Computed values

We ran r2SCAN+U on NaLi2PuCl8 (P-1) and found that its unit cell volume is 323.0 Å³, its number of atoms in the cell is 12 and its volume per atom is 26.92 Å³.